Simulation summary

PET-OMat-S (machine-learned potential) predicts that Sb2GaP2As (P3m1) has a cell volume V of 180.0 Å³, a number of formula units Z of 1 and a volume per atom of 30.00 Å³.
SevenNet-0 (machine-learned potential) predicts that CeIrSi3 (I4mm) has a cell volume V (10 atoms) of 176.4 Å³ and a volume per atom of 17.64 Å³.
r²SCAN+rVV10 gives BiNbO3 (P-1) a cell volume V of 1273 Å³ and a number of atoms in the cell of 80.
r²SCAN+rVV10 predicts that Cd2SbI (P-4m2) has a cell volume V (4 atoms) of 147.4 Å³.